Calculated properties

According to r2SCAN+U, orthorhombic FeNdO3 in Pnma has an rms displacement of O along the a axis at 298 K of 0.078 Å, a square root of the b-axis mean-square displacement of O at 298 K of 0.077 Å and an rms displacement of O along c at 298 K of 0.077 Å.
At the r2SCAN level, orthorhombic CoFeP in Pnma shows an rms displacement of Fe along the a axis at 298 K of 0.069 Å, a square root of the b-axis mean-square displacement of Fe at 298 K of 0.067 Å, an rms displacement of Fe along c at 298 K of 0.065 Å, an rms displacement of Co along the a axis at 298 K of 0.059 Å, a square root of the b-axis mean-square displacement of Co at 298 K of 0.056 Å and an rms displacement of Co along c at 298 K of 0.057 Å.
According to r2SCAN, trigonal BaO6TeV in P-31c has an rms displacement of O along c at 298 K of 0.100 Å and a r.m.s. amplitude of thermal vibration of O transverse to the c-axis at T = 298 K of 0.097 Å.
According to r2SCAN, KEuSiS4 in P21 has an rms displacement of Si along the a axis at 298 K of 0.100 Å, a square root of the b-axis mean-square displacement of Si at 298 K of 0.108 Å, an rms displacement of Si along c at 298 K of 0.114 Å, an rms displacement of S along the a axis at 298 K of 0.117 Å, a square root of the b-axis mean-square displacement of S at 298 K of 0.130 Å and an rms displacement of S along c at 298 K of 0.125 Å.
At the r2SCAN level, hexagonal KPZn in P63/mmc shows an rms displacement of K along c at 298 K of 0.124 Å, a r.m.s. amplitude of thermal vibration of K transverse to the c-axis at T = 298 K of 0.133 Å, an rms displacement of Zn along c at 298 K of 0.112 Å, a r.m.s. amplitude of thermal vibration of Zn transverse to the c-axis at T = 298 K of 0.091 Å, an rms displacement of P along c at 298 K of 0.140 Å and a r.m.s. amplitude of thermal vibration of P transverse to the c-axis at T = 298 K of 0.082 Å.
At the r2SCAN level, Mg2ZnN2 in C2/m shows an rms displacement of Mg along the a axis at 298 K of 0.086 Å, a square root of the b-axis mean-square displacement of Mg at 298 K of 0.073 Å, an rms displacement of Mg along c at 298 K of 0.086 Å, an rms displacement of Zn along the a axis at 298 K of 0.093 Å, a square root of the b-axis mean-square displacement of Zn at 298 K of 0.101 Å and an rms displacement of Zn along c at 298 K of 0.087 Å.
At the r2SCAN+U level, AgCuFeF6 in C2/c shows an rms displacement of Ag along the a axis at 298 K of 0.142 Å, a square root of the b-axis mean-square displacement of Ag at 298 K of 0.136 Å, an rms displacement of Ag along c at 298 K of 0.120 Å, an rms displacement of Cu along the a axis at 298 K of 0.112 Å, a square root of the b-axis mean-square displacement of Cu at 298 K of 0.105 Å and an rms displacement of Cu along c at 298 K of 0.149 Å.
According to r2SCAN, orthorhombic InO4V in Pnc2 has an rms displacement of O along the a axis at 298 K of 0.080 Å, a square root of the b-axis mean-square displacement of O at 298 K of 0.088 Å and an rms displacement of O along c at 298 K of 0.090 Å.
According to r2SCAN, monoclinic Al4O8Ti in C2/m has an rms displacement of O along the a axis at 298 K of 0.069 Å, a square root of the b-axis mean-square displacement of O at 298 K of 0.063 Å and an rms displacement of O along c at 298 K of 0.067 Å.
At the r2SCAN+rVV10 level, monoclinic K2Se5Sn2 in C2/c shows an rms displacement of Se along the a axis at 298 K of 0.148 Å, a square root of the b-axis mean-square displacement of Se at 298 K of 0.133 Å and an rms displacement of Se along c at 298 K of 0.128 Å.
According to r2SCAN+rVV10, HfTi2S6 in P-31m has an rms displacement of Hf along c at 298 K of 0.122 Å, a r.m.s. amplitude of thermal vibration of Hf transverse to the c-axis at T = 298 K of 0.081 Å, an rms displacement of Ti along c at 298 K of 0.132 Å, a r.m.s. amplitude of thermal vibration of Ti transverse to the c-axis at T = 298 K of 0.093 Å, an rms displacement of S along c at 298 K of 0.096 Å and a r.m.s. amplitude of thermal vibration of S transverse to the c-axis at T = 298 K of 0.086 Å.
According to r2SCAN, monoclinic Bi2MgO6Pt in P21/c has an rms displacement of Pt along the a axis at 298 K of 0.052 Å, a square root of the b-axis mean-square displacement of Pt at 298 K of 0.057 Å, an rms displacement of Pt along c at 298 K of 0.055 Å, an rms displacement of O along the a axis at 298 K of 0.080 Å, a square root of the b-axis mean-square displacement of O at 298 K of 0.082 Å and an rms displacement of O along c at 298 K of 0.083 Å.
At the r2SCAN level, rhombohedral B3Ba3InO9 in R-3 shows an rms displacement of O along c at 298 K of 0.088 Å and a r.m.s. amplitude of thermal vibration of O transverse to the c-axis at T = 298 K of 0.098 Å.
At the r2SCAN level, Fe2CuGe2 in Pmma shows an rms displacement of Ge along the a axis at 298 K of 0.081 Å, a square root of the b-axis mean-square displacement of Ge at 298 K of 0.081 Å and an rms displacement of Ge along c at 298 K of 0.075 Å.
According to r2SCAN, YAlO2S in P4mm has an rms displacement of Y along c at 298 K of 0.071 Å, a r.m.s. amplitude of thermal vibration of Y transverse to the c-axis at T = 298 K of 0.059 Å, an rms displacement of Al along c at 298 K of 0.066 Å, a r.m.s. amplitude of thermal vibration of Al transverse to the c-axis at T = 298 K of 0.063 Å, an rms displacement of O along c at 298 K of 0.079 Å and a r.m.s. amplitude of thermal vibration of O transverse to the c-axis at T = 298 K of 0.064 Å.
At the r2SCAN level, hexagonal SV in P63/mmc shows an rms displacement of V along c at 298 K of 0.072 Å, a r.m.s. amplitude of thermal vibration of V transverse to the c-axis at T = 298 K of 0.076 Å, an rms displacement of S along c at 298 K of 0.074 Å and a r.m.s. amplitude of thermal vibration of S transverse to the c-axis at T = 298 K of 0.070 Å.